Simulation summary

Sn3O4 (P21/c) by rVV10 -> unit cell volume (Z = 2) 241.1 Å³
K4Co7O16 (P21) by DFT (PBEsol) -> unit cell volume 664.9 Å³, number of formula units Z 2
Ti6Co5Cu (Immm) by MACE-MPA-0 (machine-learned potential) -> unit-cell volume 322.1 Å³, number of formula units Z 2
ottemannite Sn2S3 (Pnma) by r2SCAN+rVV10 -> cell volume 475.0 Å³, number of atoms in the cell 20
tetragonal Sc3GaN4 (I4/mmm) by DFT (r2SCAN) -> unit cell volume 175.4 Å³, number of formula units Z 2
hexagonal Mg3HfO5 (P63/mmc) by DFT (r2SCAN) -> unit cell volume (18 atoms) 242.8 Å³
triclinic Cu4Hg2Ge2Te7S (P1) by DFT (r2SCAN) -> conventional cell volume 440.4 Å³, number of formula units Z 1, volume per atom 27.53 Å³
cubic Pd2TiIn (Fm-3m) by r2SCAN+D4 -> conventional cell volume 260.3 Å³, number of formula units Z 4, volume per atom 16.27 Å³
NaCl-type HoN by DFT (r2SCAN) -> conventional cell volume 114.1 Å³, number of formula units Z 4
TiP-type ZrAs (P63/mmc) by r2SCAN+rVV10 -> cell volume V (Z = 4) 162.6 Å³, volume per atom 20.32 Å³
tetragonal TaMo2C2 (P4/mbm) by TM -> cell volume V (10 atoms) 113.1 Å³
NiAs-type MgTe by DFT (r2SCAN) -> volume of the conventional unit cell (4 atoms) 105.3 Å³
monoclinic PtNi3Ge2Si2 (Pm) by DFT (PBEsol) -> unit-cell volume (8 atoms) 106.1 Å³
trigonal Cs3TlV2O6F2 (P-3m1) by DFT (r2SCAN) -> cell volume V (14 atoms) 299.2 Å³, volume per atom 21.37 Å³
trigonal ScAlSe3 (P3m1) by DFT (LDA) -> conventional cell volume 116.1 Å³, number of atoms in the cell 5
tetragonal In2AlSe4 (P-421m) by MS-PBEl -> unit cell volume 421.1 Å³, number of formula units Z 2